According to DFT-r2SCAN, Sc3Zr3FeBi2 in P-62m has an E_above_hull of 111 meV/atom, an E_coh per atom of 4.61 eV/atom, a DOS at the Fermi level of 0.54 per eV per atom, an unrenormalized Sommerfeld coefficient γ_0 of 11.52 mJ/(mol K²), a ρ of 7.28 g/cc and a heat of formation with spin-orbit effects included of -0.324 eV/atom.